compound & symmetry & system & functional & result \\
\hline
NiTa$_{2}$S$_{6}$ (nickel tantalum sulfide) & - & neutral missing sulfur atom (v$_{\mathrm{S}}$) (next to 1 Ni) in a sheet, 27-atom host supercell & hybrid DFT (HSE06) & mean density of states in a window of roughly ±0.4 eV centred on E$_{F}$ 0.103 states/eV per atom; DOS spin polarization near E$_{F}$ 18.41 %; largest atomic spin magnetic moment 0.795 μ_B \\
orthorhombic Pd$_{3}$Ag$_{5}$ intermetallic & Cmmm & indium-on-silver substitution (In$_{\mathrm{Ag}}$) (site 2 of 3), 1/20 substitution & DFT (PBEsol) & mean density of states in a window of roughly ±0.4 eV centred on E$_{F}$ 0.386 states/eV per atom \\